{"formula": "Y4In2O", "sg": "No. 139", "xc": "r²SCAN", "mean absorption cross section per unit volume of a small sphere in water at wavelengths from 400 to 700 nm [μm² per μm³]": 23.5}